When Ba2Pt2InPbGe4 in P4mm, No. 99 is calculated with MACE-MPA-0 (machine-learned potential), the cell volume V is 245.3 Å³ and the number of formula units Z is 1.

We ran PBEsol on YCo2Ga2 in I4/mmm, No. 139 and found that its cell volume V is 157.4 Å³, its number of atoms in the cell is 10 and its volume per atom is 15.74 Å³.